* tetragonal LaVO4 (space group I41/amd), (100) surface: band alignment in G0W0 (on r2SCAN's bands) surface G0W0 ionization potential 8.62 eV, EA (G0W0, most stable surface) 3.41 eV
* tetragonal Y<sub>2</sub>Pd<sub>5</sub>Si<sub>2</sub> (space group P4/mmm), (100) face, outermost layer Y<sub>2</sub>Pd<sub>2</sub>, subsurface Pd<sub>3</sub>Si<sub>2</sub> and, on the other side, outermost layer Pd<sub>3</sub>Si<sub>2</sub>, subsurface Y<sub>2</sub>Pd<sub>2</sub>: DFT-r2SCAN avg. surface energy γ<sub>s</sub> 1.74 J m⁻², mean direction-averaged surface stress (tensile positive) 1.6 N/m
* cubic YRhBi (space group F-43m): DFT-r2SCAN absorptive part of the interband relative permittivity at 3 eV 8.6, absorptive part of the interband relative permittivity at 5 eV 12
* Sc6Pd5In (space group Immm): DFT-r2SCAN ħω_p (intraband, unscreened) 4.71 eV, smallest principal value of unscreened ħω_p 4.12 eV, first (lowest) plasmon energy 11.88 eV, LSPR quality factor −ε′/ε″ (λ = 633 nm) 0.49, absorptance averaged over the solar spectrum in the opaque limit 40 %, daylight transmission at 10 nm thickness 55 %
* monoclinic LaAs<sub>2</sub>P<sub>3</sub> (space group P2<sub>1</sub>/m), missing La atom, at the chemical potential limit most favorable to the defect: r2SCAN with HSE06 band edges formation energy at the VBM for charge state 0 1.70 eV, formation energy at the VBM for charge state -1 1.72 eV, formation energy at the VBM for charge state -2 1.80 eV
* ScSiS3 (space group R-3): DFT-r2SCAN mean atomic volume 22.2 Å³ per atom
* TlCeMnS3 (space group Pnma): DFT-r2SCAN electric field gradient V<sub>zz</sub> at Tl -5.42 ×10²¹ V/m², η<sub>Q</sub>(Tl) 0.26, electric field gradient V<sub>zz</sub> at Mn 4.54 ×10²¹ V/m², η<sub>Q</sub>(Mn) 0.21, magnitude of the Mn quadrupole coupling constant 36.2 MHz, highest-frequency Mn NQR line 10.8 MHz
* tetragonal MgCo<sub>2</sub>Pb (space group P4/mmm), using the MgCo<sub>2</sub>Sn cell parameters: MACE-MPA-0 (machine-learned potential) bulk modulus B 162 GPa